Calculated properties

crystal, space group, theory, remark, result
FeCu2SiS4, "I-42m, tetragonal", DFT (r2SCAN), not the ground state, unit-cell volume 285.4 Å³; number of formula units Z 2
titanium niobium boride (TiNb3B4), "Pmm2, orthorhombic", hybrid DFT (HSE06), -, cell volume 88.42 Å³; number of atoms in the cell 8
tantalum rhenium carbide (Ta3Re2C3), "I4/mmm, tetragonal", DFT-PBE, -, cell volume (16 atoms) 195.5 Å³
chromium rhodium telluride (CrRh2Te4), "C2/m, monoclinic", SevenNet-0 (machine-learned potential), -, conventional cell volume (Z = 2) 330.6 Å³